We ran DFT-PBEsol on YInAl2N4 in Pmmm and found that its cell volume is 90.25 Å³ and its number of formula units Z is 1. We ran r2SCAN+D3(BJ) on TlLi2Sb in Fm-3m and found that its unit cell volume is 338.1 Å³ and its number of formula units Z is 4.